Calculated properties

At the PET-OMAD-S (machine-learned potential) level, rock salt AgCl shows a cell volume V of 161.5 Å³, a number of formula units Z of 4 and a volume per atom of 20.19 Å³.

According to SevenNet-0 (machine-learned potential), cubic IrSi (P2_13, no. 198) has a unit cell volume of 109.6 Å³ and a number of atoms in the cell of 8.